Simulation summary

At the r2SCAN+rVV10 level, CsRb<sub>2</sub>ZrCl<sub>8</sub> (P2/m) shows a distance to the next valence band of its spin of 0.88 eV.

At the r2SCAN+U level, Pb<sub>4</sub>MnSb<sub>3</sub>O<sub>13</sub> (Cm) shows a distance to the next valence band of its spin of 0.58 eV.

According to r2SCAN+U+rVV10, CoCl<sub>2</sub>·4H<sub>2</sub>O (P2<sub>1</sub>/c) has a distance to the next valence band of its spin of 0.00 eV.

At the r2SCAN level, K3Sr2OsO6 (C2/m) shows a distance to the next valence band of its spin of 0.00 eV.

At the r2SCAN+rVV10 level, CrSbTe3 (Pnma) shows a distance to the next valence band of its spin of 0.09 eV.

At the r2SCAN+U level, škáchaite (CaCo(CO<sub>3</sub>)<sub>2</sub>) shows a distance to the next valence band of its spin of 0.00 eV.

According to r2SCAN, Rb2NaNpF6 (P-1) has a distance to the next valence band of its spin of 0.18 eV.

At the r2SCAN+U level, MgMo<sub>2</sub>O<sub>2</sub>(PO<sub>4</sub>)<sub>2</sub> (P1) shows a distance to the next valence band of its spin of 0.09 eV.

According to r2SCAN, KAmO3 (Pm-3m) has a distance to the next valence band of its spin of 0.32 eV.

According to r2SCAN+rVV10, TlUS3 (Pm-3m) has a distance to the next valence band of its spin of 0.00 eV.